Simulation summary

formula, space group, functional, polar well depth [meV/atom], barrier height ΔE for switching the polarization from +P to −P [meV/atom]
Bi4Fe3CrO12, "P1, #1", "r²SCAN, an upper bound", 6.6, 7.7